Computed values

At the r2SCAN meta-GGA level, Cd$_4$Mg$_2$SeS$_4$Te (space group No. 8) shows a cell volume V (24 atoms) of 639.5 Å³.

At the r2SCAN meta-GGA level, Y2Sc2BiTe3 (space group Cmmm) shows a conventional cell volume of 449.5 Å³ and a number of formula units Z of 2.